DFT results

CoPdGe₂Si₂ (space group No. 166); RPBE; conventional cell volume (hexagonal axes) 294.5 Å³; number of atoms in the cell 18
TiV2C2 (space group Immm); MACE-MPA-0 (machine-learned potential); unit-cell volume 111.2 Å³; number of formula units Z 2
Na₂ZnGe₂S₆ (space group No. 9); revTPSS; cell volume V 1041 Å³; number of atoms in the cell 44
RhAuCu₂Zn₄ (space group No. 47); GGA-PBEsol; unit-cell volume 106.8 Å³; number of atoms in the cell 8